Simulation summary

| Compound | Symmetry | Theory | Sliding barrier ΔE$_{slide}$ [meV Å⁻²] | Energy barrier for interlayer sliding at the more resistant gap if two exist [meV Å⁻²] |
|---|---|---|---|---|
| Sr$_2$LaN$_2$ | R$\bar{3}$m, rhombohedral | r²SCAN+rVV10 | 0.58 | 0.58 |
| ZrTaS$_4$ | P2/m, monoclinic | rev-vdW-DF2 | 3.14 | 3.14 |
| orthorhombic PdS$_2$ | Pbca, orthorhombic | r²SCAN+rVV10 | 6.89 | 6.89 |
| Cu$_5$Al$_5$GeO$_{12}$ | Pm, monoclinic | r²SCAN+U | 0.86 | 0.86 |
| FeTaTe$_3$ | P2$_1$/m, monoclinic | r²SCAN+rVV10 | 4.29 | 4.29 |
| TlCr$_2$Te$_4$ | R$\bar{3}$m, rhombohedral | r²SCAN+rVV10 | 5.36 | 5.36 |